DFT-PBEsol run on HfTiNb4Ga6 (space group C2/m) finished: cell volume V = 387.1 Å³, number of formula units Z = 2
DFT (LDA) run on MgHe2TiF6 (space group Fm-3m) finished: cell volume V (Z = 4) = 439.2 Å³
DFT (r2SCAN) run on LiAlP2S6 (space group Fdd2) finished: cell volume V (Z = 8) = 1750 Å³, volume per atom = 21.87 Å³
PET-OMAD-S (machine-learned potential) run on CsKClI (space group P4/mmm) finished: cell volume V = 179.8 Å³, number of formula units Z = 1
r2SCAN+rVV10 run on SnMo3SiN5 (space group P-1) finished: cell volume V (60 atoms) = 739.8 Å³
DFT-PBE run on SnPb3Se4 (space group Pm-3m) finished: cell volume V = 236.2 Å³, number of formula units Z = 1
DFT (r2SCAN) run on ordered InP0.5Sb0.5 (space group R3m) finished: cell volume V (hexagonal axes) = 727.6 Å³, number of atoms in the cell = 24
hybrid DFT (HSE06) run on Cd6ZnTe7 (space group R3m) finished: cell volume V (hexagonal axes) = 1446 Å³, number of formula units Z = 3, volume per atom = 34.43 Å³
DFT (r2SCAN) run on In5PAs2Sb2 (space group R3m) finished: cell volume V (hexagonal axes, 30 atoms) = 916.5 Å³, volume per atom = 30.55 Å³
rigid-ion Morse (force field) run on BaGe2O5 (space group P-1) finished: cell volume V (Z = 2) = 199.5 Å³
MACE-MPA-0 (machine-learned potential) run on ordered Hf0.5Zr0.5O2 (space group Pmmn) finished: cell volume V = 138.3 Å³, number of atoms in the cell = 12, volume per atom = 11.53 Å³
DFT-PBEsol run on TlSbI4 (space group Cmmm) finished: cell volume V = 533.1 Å³, number of formula units Z = 2
DFT (r2SCAN) run on Ni2CuGa (space group I4/mmm) finished: cell volume V = 90.52 Å³, number of atoms in the cell = 8
r2SCAN+rVV10 run on VS5 (space group C2/c) finished: cell volume V = 476.4 Å³, number of atoms in the cell = 24
DFT-PBEsol run on RbCaInP2 (space group P-4m2) finished: cell volume V (Z = 1) = 166.3 Å³, volume per atom = 33.27 Å³
PET-MAD-S 1.6 (machine-learned potential) run on La4Ir8Si3Ge5 (space group C2) finished: cell volume V = 729.1 Å³, number of formula units Z = 2
DFT (r2SCAN) run on C14 VBe2 finished: cell volume V (12 atoms) = 116.3 Å³, volume per atom = 9.690 Å³
MACE-MPA-0 (machine-learned potential) run on Ca2FeNbO6 (space group P4/mmm) finished: cell volume V = 126.6 Å³, number of formula units Z = 1
BLYP run on ScRhNiGa (space group F-43m) finished: cell volume V (16 atoms) = 245.0 Å³
r2SCAN+rVV10 run on lead orthogermanate (space group P1) finished: cell volume V = 225.4 Å³, number of atoms in the cell = 14
r2SCAN+rVV10 run on TiSnSeTe3 (space group P3m1) finished: cell volume V = 168.5 Å³, number of atoms in the cell = 6
r2SCAN+rVV10 run on TmAsS (space group Pnma) finished: cell volume V = 235.8 Å³, number of formula units Z = 4
DFT (LDA) run on Ge3S2Se4 (space group P3m1) finished: cell volume V = 183.8 Å³, number of formula units Z = 1, volume per atom = 20.42 Å³
DFT (r2SCAN) run on copper iron sulfide (space group R3m) finished: cell volume V (hexagonal axes) = 217.3 Å³, number of atoms in the cell = 12